Simulation summary

MoP (Cmcm) | SevenNet-l3i5 (machine-learned potential) | minimum optical phonon frequency ω_min at the Γ point (imaginary modes negative): -94.23 cm⁻¹
LiBa2ReN4 (P21/m), electrons | HSE06 with spin–orbit coupling | peak thermoelectric power factor per relaxation time at 300 K: 5.2 ×10¹⁰ W/(m K² s) | peak thermoelectric power factor per relaxation time at 600 K: 13 ×10¹⁰ W/(m K² s) | peak thermoelectric power factor per relaxation time at 900 K: 22 ×10¹⁰ W/(m K² s)
CaZr2TeO8 (Cmmm) | r2SCAN | ratio of bulk to shear moduli (K/G): 2.11 | vl: 7.58 km/s | sound velocity vT (shear mode): 4.08 km/s | vm: 4.56 km/s | Debye characteristic temperature: 580 K | theoretical minimum κL: 1.6 W/m-K
Rb3ZnCl5 (I4/mcm) | r2SCAN+rVV10 | me* (DOS): 0.45 mₑ | Nc at 300 K: 7.6e+18 cm⁻³ | gap to the next-higher conduction band: 1.34 eV | mh: 7.0 mₑ | density of states effective mass of holes: 9.5 mₑ | Nv at 300 K: 7.3e+20 cm⁻³